Simulation summary

r2SCAN+rVV10 gives C8H10N4O5 [P-1] an elastic constant (C44) of 5.7 GPa, an elastic constant (C55) of 7.6 GPa, an elastic constant (C66) of 9.3 GPa, an elastic constant (C14) of 0.1 GPa, an elastic constant (C15) of 1.6 GPa and an elastic constant (C16) of -1.0 GPa.
r2SCAN meta-GGA predicts that Ti2Ni2Ga [P4/mbm] has an elastic constant (C11) of 250 GPa, an elastic constant (C12) of 128 GPa, an elastic constant (C13) of 121 GPa, an elastic constant (C33) of 241 GPa, an elastic constant (C44) of 82.3 GPa and an elastic constant (C66) of 84.8 GPa.
r2SCAN+U predicts that Ni3(SeO3)3·H2O [P-1] has an elastic constant (C45) of -2.3 GPa, an elastic constant (C46) of -3.7 GPa and an elastic constant (C56) of -2.7 GPa.
r2SCAN+rVV10 predicts that BaCaMgSbP [Cmc21] has an elastic constant (C44) of 17.7 GPa, an elastic constant (C55) of 32.8 GPa and an elastic constant (C66) of 40.7 GPa.